DFT results

- Fm-3m Au(110) on Pnma YCuS2(101), fit 4: r2SCAN+rVV10 d_min (film–substrate) 2.59 angstrom, interface dipole Δ 0.194 eV